Simulation summary

crystal	space group	theory	remark	result
Sc2Pt3Si5	Ibam	r²SCAN	-	energy above the hull (EAH) 36 meV per atom; cohesive energy 5.72 eV atom⁻¹; total density of states (TDOS) at E_F 0.26 per eV per atom; Sommerfeld constant without mass enhancement 6.1 mJ/(mol K²); density ρ 8.36 g/cm³; SOC-corrected formation energy -0.868 eV atom⁻¹
ScMg5	Cmmm	r²SCAN	-	energy above the hull (EAH) 8 meV per atom; cohesive energy 2.11 eV atom⁻¹; total density of states (TDOS) at E_F 0.53 per eV per atom; Sommerfeld constant without mass enhancement 7.50 mJ/(mol K²); density ρ 2.02 g/cm³
TiTa2Mo	Immm, orthorhombic	PBEsol+DMFT	-	electronic specific heat coefficient 10.992 mJ/(mol K²)
Mn2FeCr3O8	R-3m, rhombohedral	r2SCAN+U	-	constant-volume heat capacity at 50 K 22 J/(mol K); constant-volume heat capacity at 100 K 83 J/(mol K); constant-volume heat capacity at 200 K 196 J/(mol K); constant-volume heat capacity at 298 K 260 J/(mol K); constant-volume heat capacity at 600 K 322 J/(mol K); constant-volume heat capacity at 1000 K 339 J/(mol K)
a-In–Si–Mg–O (22.8 at.% In, 9.8 at.% Si, 6.7 at.% Mg and 60.6 at.% O)	-	r2SCAN+rVV10	a learned potential made the glass	vibrational contribution to the entropy at 300 K 2.29 k_B per atom; zero-point energy 74.6 meV per atom
La3Pt5Al6	Pmmn	r²SCAN	-	energy above the hull (EAH) 61 meV per atom; cohesive energy 5.51 eV atom⁻¹; total density of states (TDOS) at E_F 0.53 per eV per atom; Sommerfeld constant without mass enhancement 17.4 mJ/(mol K²); density ρ 9.53 g/cm³; SOC-corrected formation energy -1.095 eV atom⁻¹
Sc3MgRu2	P4/mmm, tetragonal	r²SCAN	-	energy above the hull (EAH) 0.0 meV per atom; cohesive energy 4.89 eV atom⁻¹; total density of states (TDOS) at E_F 0.60 per eV per atom; Sommerfeld constant without mass enhancement 8.52 mJ/(mol K²); density ρ 5.29 g/cm³
Eu2Co(SO4)2(TeO3)2	P-1, triclinic	r²SCAN	-	energy above the hull (EAH) 0.0 meV per atom; cohesive energy 4.71 eV atom⁻¹; total density of states (TDOS) at E_F 0.52 per eV per atom; Sommerfeld constant without mass enhancement 25.6 mJ/(mol K²); density ρ 5.14 g/cm³; SOC-corrected formation energy -1.884 eV atom⁻¹